Computed values

Task: estimate the DFT-r2SCAN result for Cl6CsSb in #166.
Answer: V/N 33.2 Å³/atom

Task: estimate the evGW@r²SCAN result for KAgHgS2 in C2/m (-3% biaxial strain in the (010) plane).
Answer: calculated electronic band gap 1.23 eV

Task: estimate the DFT-HSE06 result for the W_Sb defect in double perovskite Ba2InO6Sb.
Answer: E(+/0) - E_VBM 2.62 eV and E_CBM - E(+/0) 0.00 eV

Task: estimate the r²SCAN+SOC result for GeInTe3 in #162 (remark: The undoped crystal's own electrons and holes change the coefficient by 10 μV/K or more up to 10¹⁸ per cm³ at 600 K and up to 10¹⁹ at 900 K, and the second set's often at heavier doping and lower temperature too. Those values, of which some even have their sign reversed, hang on the gap, and on giving electrons and holes the same relaxation time. r2SCAN usually makes a gap too narrow. HSE06 gives these bands a gap of 0.78 eV).
Answer: intrinsic carrier concentration at 300 K 3.1e+14 cm^-3, intrinsic carrier concentration at 600 K 2.2e+17 cm^-3 and intrinsic carrier concentration at 900 K 3.4e+18 cm^-3